defect chalcopyrite HgGa<sub>2</sub>S<sub>4</sub> (I-4) was studied in r²SCAN, where its mean longitudinal polar phonon equals 27 meV. NiO<sub>2</sub> (P6<sub>3</sub>mc) was studied in r2SCAN+U+rVV10 and r2SCAN+U, where its mean longitudinal polar phonon equals 85 meV. DySCl (P2<sub>1</sub>/c) was studied in r²SCAN, where its mean longitudinal polar phonon equals 34 meV. La<sub>2</sub>SnO<sub>2</sub>S<sub>3</sub> (Pnma) was studied in r²SCAN, where its mean longitudinal polar phonon equals 39 meV. MgCdS2 (P3m1) was studied in r²SCAN, where its mean longitudinal polar phonon equals 43 meV. Na<sub>4</sub>Mg(SCN)<sub>6</sub> (P-31c) was studied in r²SCAN, where its mean longitudinal polar phonon equals 29 meV.